| Compound | Method | Remark | Result |
|---|---|---|---|
| amorphous Sb18Te52Se30 | r2SCAN+rVV10 | a learned potential made the glass; this method failed its lab check; its conductivities tend to be low | Allen-Feldman thermal conductivity (100 K) 0.144 W/(m K); Allen-Feldman thermal conductivity (150 K) 0.150 W/(m K); Allen-Feldman thermal conductivity (200 K) 0.152 W/(m K); Allen-Feldman thermal conductivity (250 K) 0.153 W/(m K); Allen-Feldman thermal conductivity (400 K) 0.154 W/(m K); Allen-Feldman thermal conductivity (500 K) 0.154 W/(m K) |
| 1L-SnS/1L-BiTeI | HSE06 with r2SCAN's spin-orbit shift | unreliable, as it has next to no gap | calculated upper sheet's gap 2.13 eV |